According to MACE-MPA-0 (machine-learned potential), Fe<sub>3</sub>TiHfSb<sub>2</sub> (P1) has a volume of the unit cell of 329.1 Å³ and a number of atoms in the cell of 21.
At the PET-MAD-S 1.6 (machine-learned potential) level, potassium tetrafluorogallate (I-4m2) shows a unit-cell volume of 188.4 Å³ and a number of atoms in the cell of 12.
At the PET-OMat-S (machine-learned potential) level, Mo<sub>2</sub>Zr<sub>3</sub>N<sub>5</sub> (R-3m) shows a unit cell volume (hexagonal axes) of 338.3 Å³ and a number of atoms in the cell of 30.
At the HSE06+D3 level, cytosine monohydrate (C4H7N3O2) (P21/c) shows a cell volume V of 573.4 Å³ and a number of formula units Z of 4.
According to GGA-PBEsol, Cd<sub>5</sub>PbSe<sub>5</sub>Te (Cm) has a unit-cell volume (24 atoms) of 721.6 Å³ and a volume per atom of 30.07 Å³.
According to MS-PBEl, TlSiO<sub>3</sub> (P-31m) has a unit cell volume (Z = 2) of 149.6 Å³ and a volume per atom of 14.96 Å³.
At the EAM (force field) level, Au<sub>2</sub>Ag<sub>5</sub> (C2/m) shows a unit cell volume (Z = 2) of 238.1 Å³.
At the MACE-MPA-0 (machine-learned potential) level, paraelectric lithium tantalate shows a volume of the conventional unit cell (hexagonal axes, 30 atoms) of 328.5 Å³.